DFT (r2SCAN) gives ZnAg2Br4 (#82) a lowest ω_opt(Γ) (< 0 if imaginary) of 22.07 cm-1, an ε_∞ (isotropic average) of 3.704, an isotropically averaged refractive index n(λ → ∞) of 1.925 and a birefringence Δn (n_e − n_o) of -0.033. MACE-MPA-0 (machine-learned potential) predicts that NbB3 (R-3m) (on the lattice of MoB3) has a lowest ω_opt(Γ) (< 0 if imaginary) of 207.6 cm-1.